formula & theory & remark & result \\
\hline
rock-salt ErAs (100)/hexagonal AuSn (101̄1) & r2SCAN+rVV10 & - & work of separation 1.20 J/m²; shortest distance across 2.47 Å; contact potential -0.509 eV \\
I-42d AgAlTe2(110) on P42/mnm GeO2(100) & r2SCAN+rVV10 & - & work of separation 0.59 J/m²; shortest distance across 1.82 Å; interface dipole -0.89 eV \\
cubic Co₂MnGa (100)/L12 CuAu₃ (100), lattice match 2 & r2SCAN+rVV10 & - & work of separation 4.24 J/m²; shortest distance across 2.57 Å; contact potential -0.584 eV \\
cubic RbAu (110)/perovskite LaRhO₃ (001) & r2SCAN+rVV10 & - & work of separation 1.25 J/m²; shortest distance across 2.71 Å; interface dipole -1.69 eV \\
P4/nmm LaSF(001) on Fd-3m ZnFe2O4(100) & r2SCAN+rVV10 & - & work of separation 2.23 J/m²; shortest distance across 2.19 Å; interface dipole -1.08 eV \\
CuZn (110) deposited on LiGaO₂ (010) & r2SCAN+rVV10 & this method failed a lab check: a work of adhesion's change between two substrates & work of separation 1.13 J/m²; work of adhesion (at most twice the metal's surface energy) 1.13 J/m²; contact angle 108 degrees \\
hexagonal Mo₂GaC (0001)/tetragonal ZrO₂ (001) & r2SCAN+rVV10 & this method failed a lab check: work of separation & work of separation 2.33 J/m² \\
rhombohedral MoS₂ (0001)/tetragonal BiOCl (001) & r2SCAN+rVV10 & - & work of separation 0.260 J/m²; shortest distance across 3.42 Å; interface dipole 0.0658 eV \\
β-W (100)/cubic ScS (100) & r2SCAN+rVV10 & - & work of separation 3.31 J/m²; shortest distance across 2.45 Å; contact potential 2.13 eV \\
cubic TiN (100)/monoclinic Sr₂B₂O₅ (001) & r2SCAN+rVV10 & this method failed a lab check: work of separation & work of separation 0.867 J/m² \\
orthorhombic BaPdS₂ (110)/monoclinic Ga₂O₃ (100) & r2SCAN+rVV10 & - & work of separation 0.551 J/m²; shortest distance across 2.96 Å; interface dipole -0.588 eV \\
hexagonal BeO (112̄0)/rhombohedral GeTe (112̄0) & r2SCAN+rVV10 & - & work of separation 0.26 J/m²; shortest distance across 3.21 Å; interface dipole 0.01 eV \\
C15 HfMo₂ (111)/monoclinic TaTe₂ (201̄) & r2SCAN+rVV10 & - & work of separation 1.96 J/m²; shortest distance across 2.70 Å; contact potential -0.34 eV \\
cubic SrTiO₃ (100)/trigonal La₂O₃ (0001) & r2SCAN+rVV10 & - & work of separation 1.52 J/m²; shortest distance across 1.86 Å; interface dipole 0.49 eV \\
Ru(0001) on In2O3(01−12) (corundum structure) & r2SCAN+rVV10 & this method failed a lab check: a work of adhesion's change between two substrates & work of separation 2.29 J/m²; work of adhesion (at most twice the metal's surface energy) 2.29 J/m²; contact angle 107 degrees \\
β-YSF (0001)/hexagonal MoTe₂ (0001) & r2SCAN+rVV10 & - & work of separation 0.26 J/m²; shortest distance across 3.25 Å; interface dipole 0.71 eV \\
bcc Na (110)/cubic Ir (111), lattice match 3 & r2SCAN+rVV10 & - & work of separation 1.87 J/m²; shortest distance across 2.78 Å; contact potential -2.75 eV \\
P213 RhSi(100) on Fm-3m LaP(100) & r2SCAN+rVV10 & this method failed a lab check: work of separation & work of separation 1.53 J/m² \\
cubic TiIr₃ (100)/cubic TaN (100) & r2SCAN+rVV10 & - & work of separation 4.51 J/m²; shortest distance across 2.38 Å; contact potential 2.08 eV \\
orthorhombic PtGeSe (010)/tetragonal BaZrN₂ (001) & r2SCAN+rVV10 & - & work of separation 0.67 J/m²; shortest distance across 3.37 Å; interface dipole 2.64 eV \\
RuAl (110) deposited on Sn-terminated CaSnO₃ (010) & r2SCAN+rVV10 & the interface didn't stay intact; this method failed its lab check & work of separation 2.27 J/m²; work of adhesion (at most twice the metal's surface energy) 2.27 J/m²; contact angle 99 degrees \\
TiSi₂ (111) (Fddd)/orthorhombic SrSn (010) & r2SCAN+rVV10 & - & work of separation 1.26 J/m²; shortest distance across 2.83 Å; contact potential 2.48 eV \\
cubic TiN (100)/rhombohedral KPrS₂ (101̄4) & r2SCAN+rVV10 & this method failed a lab check: work of separation & work of separation 0.593 J/m² \\
cubic AlP (110)/orthorhombic Sr₃Sn₂O₇ (100) & r2SCAN+rVV10 & - & work of separation 0.832 J/m²; shortest distance across 1.83 Å; interface dipole 3.38 eV \\